Computed values

When Na3Bi2ScTe6 (space group C2/m) is calculated with r2SCAN+rVV10, the average Bader volume of Na is 10.3 Å3, the average Bader volume of Bi is 25.9 Å3, the average Bader volume of Sc is 12.2 Å3 and the average Bader volume of Te is 46.3 Å3.
When C<sub>10</sub>H<sub>10</sub>CuN<sub>6</sub>O<sub>6</sub> (space group P-1) is calculated with r2SCAN+rVV10, the average Bader volume of Cu is 10.4 Å3, the average Bader volume of C is 9.3 Å3, the average Bader volume of O is 15.1 Å3, the average Bader volume of N is 11.4 Å3 and the average Bader volume of H is 5.9 Å3.
When Cs2Cu2USe4 (space group No. 12) is calculated with r2SCAN+rVV10, the average Bader volume of Cs is 35.7 Å3, the average Bader volume of Cu is 14.4 Å3, the average Bader volume of U is 20.6 Å3 and the average Bader volume of Se is 31.6 Å3.
We ran r2SCAN+rVV10 on Na<sub>5</sub>InCl<sub>6</sub> (space group C2/m) and found that its average Bader volume of Na is 9.3 Å3, its average Bader volume of In is 27.8 Å3 and its average Bader volume of Cl is 34.5 Å3.
We ran r2SCAN on CaPd<sub>4</sub>Si<sub>2</sub> (space group P4<sub>2</sub>/mnm) and found that its average Bader volume of Ca is 12.8 Å3, its average Bader volume of Pd is 18.4 Å3 and its average Bader volume of Si is 13.9 Å3.
When Sr3RhO6 (space group R-3) is calculated with r2SCAN, the average Bader volume of Sr is 17.4 Å3, the average Bader volume of Rh is 9.8 Å3 and the average Bader volume of O is 16.0 Å3.
When Ca<sub>2</sub>Mg<sub>6</sub>Ge<sub>3</sub> (space group P-62m) is calculated with r2SCAN, the average Bader volume of Ca is 16.4 Å3, the average Bader volume of Mg is 9.9 Å3 and the average Bader volume of Ge is 50.6 Å3.
We ran r2SCAN on Mn<sub>2</sub>Rh<sub>3</sub>Zn (space group Cmmm) and found that its average Bader volume of Mn is 10.2 Å3, its average Bader volume of Rh is 17.0 Å3 and its average Bader volume of Zn is 10.8 Å3.
When Hf<sub>5</sub>Mn<sub>4</sub>Co (space group P4/mmm) is calculated with r2SCAN, the average Bader volume of Hf is 15.3 Å3, the average Bader volume of Mn is 17.9 Å3 and the average Bader volume of Co is 17.6 Å3.
When Cu<sub>2</sub>FeSiSe<sub>4</sub> (space group I-42m) is calculated with r2SCAN, the average Bader volume of Cu is 14.9 Å3, the average Bader volume of Fe is 14.8 Å3, the average Bader volume of Si is 9.6 Å3 and the average Bader volume of Se is 28.6 Å3.
When C12H13N5O5 (space group P21) is calculated with r2SCAN+rVV10, the average Bader volume of C is 8.3 Å3, the average Bader volume of H is 3.6 Å3, the average Bader volume of O is 16.7 Å3 and the average Bader volume of N is 15.1 Å3.
When Ti<sub>5</sub>TaNb<sub>2</sub> (space group Cm) is calculated with r2SCAN, the average Bader volume of Ti is 13.3 Å3, the average Bader volume of Ta is 26.4 Å3 and the average Bader volume of Nb is 23.5 Å3.
We ran r2SCAN+rVV10 on C24H24F6PS16 (space group P-1) and found that its average Bader volume of C is 9.3 Å3, its average Bader volume of H is 6.1 Å3, its average Bader volume of P is 2.2 Å3, its average Bader volume of S is 23.6 Å3 and its average Bader volume of F is 15.3 Å3.
When Ag<sub>8</sub>InSn<sub>2</sub> (space group C2/m) is calculated with r2SCAN, the average Bader volume of Ag is 19.6 Å3, the average Bader volume of In is 20.9 Å3 and the average Bader volume of Sn is 22.3 Å3.
When TaV<sub>5</sub>C<sub>3</sub> (space group C2/m) is calculated with r2SCAN, the average Bader volume of Ta is 15.3 Å3, the average Bader volume of V is 10.9 Å3 and the average Bader volume of C is 11.5 Å3.
We ran r2SCAN on K<sub>3</sub>LuV<sub>2</sub>O<sub>8</sub> (space group P2<sub>1</sub>/m) and found that its average Bader volume of K is 19.3 Å3, its average Bader volume of Lu is 12.0 Å3, its average Bader volume of V is 7.5 Å3 and its average Bader volume of O is 17.1 Å3.
When SrZnOSe (space group Pnma) is calculated with r2SCAN, the average Bader volume of Sr is 18.7 Å3, the average Bader volume of Zn is 13.2 Å3, the average Bader volume of O is 16.3 Å3 and the average Bader volume of Se is 35.9 Å3.
We ran r2SCAN on Mg<sub>17</sub>PdAl<sub>11</sub> (space group Cm) and found that its average Bader volume of Mg is 8.0 Å3, its average Bader volume of Pd is 43.0 Å3 and its average Bader volume of Al is 34.8 Å3.
When EuMgCdTl (space group F-43m) is calculated with r2SCAN, the average Bader volume of Eu is 21.0 Å3, the average Bader volume of Mg is 9.5 Å3, the average Bader volume of Cd is 33.5 Å3 and the average Bader volume of Tl is 38.7 Å3.
We ran r2SCAN+rVV10 on SeI<sub>3</sub> (space group C2/m) and found that its average Bader volume of Se is 26.5 Å3 and its average Bader volume of I is 43.3 Å3.
When Ca<sub>2</sub>MnCu<sub>3</sub>As<sub>4</sub> (space group P-4m2) is calculated with r2SCAN, the average Bader volume of Ca is 13.9 Å3, the average Bader volume of Mn is 13.9 Å3, the average Bader volume of Cu is 14.6 Å3 and the average Bader volume of As is 24.0 Å3.
We ran r2SCAN on Cu<sub>5</sub>PS<sub>4</sub>Cl<sub>2</sub> (space group Amm2) and found that its average Bader volume of Cu is 13.1 Å3, its average Bader volume of P is 11.3 Å3, its average Bader volume of S is 20.3 Å3 and its average Bader volume of Cl is 23.3 Å3.
We ran r2SCAN on CaTi4Se8 (space group R-3m) and found that its average Bader volume of Ca is 14.1 Å3, its average Bader volume of Ti is 9.9 Å3 and its average Bader volume of Se is 32.6 Å3.
We ran r2SCAN on HfAuAl (space group P-62m) and found that its average Bader volume of Hf is 14.4 Å3, its average Bader volume of Au is 31.3 Å3 and its average Bader volume of Al is 8.7 Å3.